First-principles data

tetragonal ZrO2(001) covered by TiRu(100), fit 4 was studied in r²SCAN+rVV10 (remark: this method failed a lab check: work of separation), where its ideal work of separation (W_sep) equals 2.42 J m-2.
Within r²SCAN+rVV10, AlP(110) covered by P(010) is found to have an ideal work of separation (W_sep) of 0.308 J m-2, a smallest cross-interface atomic separation of 2.93 Å and an interface dipole potential of -0.278 eV.
Within r²SCAN+rVV10, P63/mmc Mg(10-11) on C2/c Y2SiO5(10-1) (remark: this method failed a lab check: work of separation) is found to have an ideal work of separation (W_sep) of 0.822 J m-2.
CaMg2Bi2(0001) covered by V3B4(112) was studied in r²SCAN+rVV10 (remark: this method failed a lab check: work of separation), where its ideal work of separation (W_sep) equals 1.50 J m-2.
YF3(111) covered by As2Te3(001) was studied in r²SCAN+rVV10, where its ideal work of separation (W_sep) equals 0.366 J m-2, its smallest cross-interface atomic separation equals 2.82 Å and its interface dipole potential equals -0.424 eV.
Mo(110) deposited on In2O3(110) (bixbyite type) was studied in r²SCAN+rVV10 (remark: this method failed a lab check: a work of adhesion's change between two substrates), where its separation work equals 2.50 J m-2, its metal–substrate work of adhesion W_a (not exceeding 2σ_metal) equals 2.50 J m-2 and its contact angle (CA) equals 105 degrees.
CoCr2O4(100) covered by Ir(100) was studied in r²SCAN+rVV10 (remark: this method failed a lab check: work of separation), where its ideal work of separation (W_sep) equals 2.49 J m-2.
Within r²SCAN+rVV10, P4/mmm BaNb7O9(001) on Fm-3m HfC(100) is found to have an ideal work of separation (W_sep) of 1.17 J m-2, a smallest cross-interface atomic separation of 2.22 Å and a contact potential difference Φ(BaNb7O9) − Φ(HfC) of -1.33 eV.
Within r²SCAN+rVV10, Si(110) covered by PrSF(001), fit 2 is found to have an ideal work of separation (W_sep) of 1.05 J m-2, a smallest cross-interface atomic separation of 2.23 Å and an interface dipole potential of -0.652 eV.
Ba2ZnBi2(110) covered by HfB2(11-20) was studied in r²SCAN+rVV10 (remark: this method failed a lab check: work of separation), where its ideal work of separation (W_sep) equals 1.42 J m-2.
Within r²SCAN+rVV10, Er2O2Se(0001) covered by PtCoO2(0001) (remark: this method failed a lab check: work of separation) is found to have an ideal work of separation (W_sep) of 2.68 J m-2.
Within r²SCAN+rVV10, I4/mmm BaO2(001) on Fm-3m KH(100) is found to have an ideal work of separation (W_sep) of 0.67 J m-2, a smallest cross-interface atomic separation of 2.47 Å and an interface dipole potential of 1.06 eV.
hexagonal MoTe2(0001) covered by ZnPdF6(0001) was studied in r²SCAN+rVV10, where its ideal work of separation (W_sep) equals 0.570 J m-2, its smallest cross-interface atomic separation equals 2.89 Å and its interface dipole potential equals 3.17 eV.
Pd(111) deposited on tugarinovite-structured MoO2(−101) was studied in r²SCAN+rVV10, where its separation work equals 1.35 J m-2, its metal–substrate work of adhesion W_a (not exceeding 2σ_metal) equals 1.35 J m-2, its contact angle (CA) equals 107 degrees and its interfacial distance equals 1.78 Å.
Within r²SCAN+rVV10, Ba3TiS5(001) covered by ZnGa2O4(100) is found to have an ideal work of separation (W_sep) of 1.62 J m-2, a smallest cross-interface atomic separation of 2.33 Å and an interface dipole potential of 0.484 eV.
Pm-3m CsPbCl3(100) on Fd-3m Si(100) was studied in r²SCAN+rVV10, where its ideal work of separation (W_sep) equals 0.700 J m-2, its smallest cross-interface atomic separation equals 2.19 Å and its interface dipole potential equals -0.550 eV.